DFT (r2SCAN) gives Fe8Si (3 1 0) [I4/mmm] a surface energy of 2.35 J/m2.
DFT (r2SCAN) predicts that spinel zinc silicate has a net magnetic moment of 0.00 μB/atom.